Simulation summary

Within DFT-r2SCAN, Mg3Sn [Pm-3m] is found to have a total magnetic moment per formula unit of 0.00 μB.
Ga$_{2}$SiS$_{5}$ [#4] was studied in r2SCAN+rVV10, where its total magnetic moment per formula unit equals 0.00 μB.
Bi2OSe2 [P4/nmm] was studied in r2SCAN+rVV10, where its total magnetic moment per formula unit equals 0.00 μB.
Within DFT-r2SCAN, Sr$_{2}$FeTaO$_{6}$ [#14] is found to have a total magnetic moment per formula unit of 0.00 μB.
Within DFT-PBEsol, Hf5Mn4Fe [P4/mmm] (remark: other calculations of this phase find no net moment) is found to have a total magnetic moment per formula unit of 2.56 μB.
MgBe$_{2}$P$_{2}$ [#164] was studied in DFT-HSE06, where its total magnetic moment per formula unit equals 0.00 μB.
Within r2SCAN+rVV10, Ag$_{2}$HgSiPo$_{4}$ [#82] is found to have a total magnetic moment per formula unit of 0.00 μB.
Zn$_{2}$CrWO$_{6}$ [#14] was studied in r2SCAN+U, where its total magnetic moment per formula unit equals 4.0 μB.
TiTaO$_{4}$ [#115] was studied in DFT-PBEsol (remark: another spin order may be lower), where its total magnetic moment per formula unit equals 0.89 μB.
Within r2SCAN+rVV10, InSb$_{3}$Te$_{2}$ [#164] is found to have a total magnetic moment per formula unit of 0.00 μB.
Ca$_{3}$HgTi$_{8}$F$_{40}$ [#8] was studied in PBE0, where its total magnetic moment per formula unit equals 0.00 μB.
Fr$_{2}$RbV$_{3}$F$_{12}$ [#148] was studied in r2SCAN+U, where its total magnetic moment per formula unit equals 6.00 μB.